GaAl3NAs3 (P3m1) was studied in GFN1-xTB (tight binding), where its volume of the unit cell (8 atoms) equals 157.1 Å³ and its volume per atom equals 19.64 Å³. Within DFT (r2SCAN), Ni3Co (R-3m, No. 166) is found to have a volume of the unit cell (hexagonal axes, 12 atoms) of 126.6 Å³. Within DFT (PBEsol), Cu3IrTi4 (P4mm, No. 99) is found to have a volume of the unit cell (Z = 1) of 113.1 Å³. ScV2 (P6/mmm) was studied in DFT (PBEsol), where its volume of the unit cell (3 atoms) equals 47.63 Å³. Within DFT (r2SCAN), Th3YN4 (Pm-3m, No. 221) is found to have a volume of the unit cell (8 atoms) of 133.8 Å³. LuN (Fm-3m, No. 225) was studied in rev-vdW-DF2, where its volume of the unit cell equals 105.4 Å³ and its number of formula units Z equals 4. Within MS0, Sn3Si7 (I-4m2, No. 119) is found to have a volume of the unit cell of 478.0 Å³ and a number of atoms in the cell of 20. La2Fe3ZnSb4 (P-4m2) was studied in MACE-MPA-0 (machine-learned potential), where its volume of the unit cell (10 atoms) equals 214.9 Å³. Within DFT (r2SCAN), Cu2Sr3O6 (I4/mmm, No. 139) is found to have a volume of the unit cell of 293.7 Å³ and a number of atoms in the cell of 22. Nb2Ag2S5 (P21/m, No. 11) was studied in r²SCAN+rVV10, where its volume of the unit cell (Z = 8) equals 1362 Å³ and its volume per atom equals 18.91 Å³. Bi4NdNa3 (P4/mmm, No. 123) was studied in r²SCAN+rVV10, where its volume of the unit cell equals 230.2 Å³ and its number of formula units Z equals 1. Within hybrid DFT (HSE06), Mn4HgSTe4 (R3m) (remark: not the ground state) is found to have a volume of the unit cell (hexagonal axes) of 937.4 Å³ and a number of formula units Z of 3. Within PET-OMat-S (machine-learned potential), PdTe2 (P-3m1, No. 164) is found to have a volume of the unit cell of 76.11 Å³ and a number of formula units Z of 1. MoNa4Se5 (I4, No. 79) was studied in DFT (r2SCAN), where its volume of the unit cell equals 491.2 Å³ and its number of formula units Z equals 2. Ba3MgC4N8 (R-3m) was studied in hybrid DFT (HSE06), where its volume of the unit cell (hexagonal axes) equals 841.5 Å³ and its number of formula units Z equals 3. Al3Hf3N (Fd-3m, No. 227) was studied in DFT (r2SCAN), where its volume of the unit cell equals 1781 Å³ and its number of atoms in the cell equals 112. Within DFT (PBEsol), CuIrBa (C2/m, No. 12) is found to have a volume of the unit cell (12 atoms) of 283.3 Å³ and a volume per atom of 23.61 Å³. Within DFT (PBEsol), Ni2PdPtSi3Ge (Pm, No. 6) is found to have a volume of the unit cell of 109.0 Å³ and a number of formula units Z of 1. Within DFT (PBEsol), AuCoV (P4/nmm, No. 129) is found to have a volume of the unit cell of 80.04 Å³ and a number of formula units Z of 2. MgCuAgGeO4 (I-4) was studied in SevenNet-0 (machine-learned potential), where its volume of the unit cell (16 atoms) equals 211.3 Å³ and its volume per atom equals 13.20 Å³. Sn2RuCa2 (C2/m, No. 12) was studied in DFT (r2SCAN), where its volume of the unit cell equals 513.8 Å³, its number of atoms in the cell equals 20 and its volume per atom equals 25.69 Å³. AlGaO3 (R32, No. 155) was studied in DFT (r2SCAN), where its volume of the unit cell (hexagonal axes) equals 272.0 Å³ and its number of formula units Z equals 6. PbFeO(BO3) (Pnma) was studied in r²SCAN+U, where its volume of the unit cell (28 atoms) equals 355.6 Å³. RhRu9 (P-6m2, No. 187) was studied in GFN1-xTB (tight binding), where its volume of the unit cell (Z = 1) equals 141.0 Å³.